Simulation summary

## GdOI (Pmmn)
r2SCAN+rVV10 results
computed energy gap of a single layer in vacuum: 2.94 eV